Calculated properties

r2SCAN+D4 gives ordered CuIn0.5Al0.5Te2 [I-4] a ΔH_f of -0.4 eV/atom.
r²SCAN gives Rh2Ca3Sb3 [Cmcm] an ω_p of 3.01 eV, a r.m.s. Fermi speed of 4.27 ×10⁵ m/s, a product of resistivity and mean free path of 25.5 ×10⁻¹⁶ Ω m², a smallest principal plasma frequency of 2.33 eV, a maximum plasma frequency of 4.01 eV and a ρλ product along the best axis of 16.3 ×10⁻¹⁶ Ω m².
vdW-DF2 predicts that L21 AlCu2Ti (uniaxial strain ∥ [110]: -3%) has a density of states within about 0.2 eV of the Fermi energy of 0.473 states/eV per atom, an average v_F of 4.400 10⁵ m/s, an energy relative to the unstrained structure of 4.138 meV atom⁻¹ and a uniaxial normal stress (compression negative) of -3.252 GPa.
r2SCAN+rVV10 predicts that Cu8Cs(0001) [P-3m1] has a work function Φ of 1.9 eV.
r²SCAN predicts that Ag3OsI2F6 [C2/m] has an energy above the convex hull of 0.0 meV atom⁻¹, an E_coh of 3.39 eV/atom, a calculated density of 5.89 g cm⁻³ and a formation energy with SOC of -1.345 eV/atom.
r²SCAN predicts that Ga3NiTi4 [Pmm2] has a DOS at the Fermi level of 0.73 per eV per atom.
HSE06 predicts that PtCa3P2 [Pnma] has a computed bandgap energy of 0.4 eV.
r²SCAN gives Ni12Mn3Si [P4/mmm] an ω_p of 4.30 eV, a r.m.s. Fermi speed of 3.80 ×10⁵ m/s, a product of resistivity and mean free path of 12.1 ×10⁻¹⁶ Ω m², a smallest principal plasma frequency of 3.99 eV, a maximum plasma frequency of 4.44 eV and a ρλ product along the best axis of 10.8 ×10⁻¹⁶ Ω m².
r²SCAN predicts that an isolated Cu impurity in platinum digermanide (PtGe2) [Pnnm] (remark: it replaces Pt) has a ΔH_sol at saturation of 0.44 eV and a ΔV of -2.8 Å³ per solute atom.
HSE06 gives Rb3CaNp2O9 [P-3m1] a computed bandgap energy of 2.3 eV.
HSE06 predicts that K3Tl2AcO6 [C2/m] has a computed smallest valence-to-conduction band separation at the same k-point of 2.36 eV, a bandgap calculated with spin–orbit coupling (SOC) of 1.88 eV and a computed smallest direct gap including spin–orbit coupling (SOC) of 2.31 eV.
r²SCAN gives Zr3Si2 [P4/mbm] an a-axis resistivity at 300 K of 36 μΩ·cm and a ρ_c(300 K) of 31 μΩ·cm.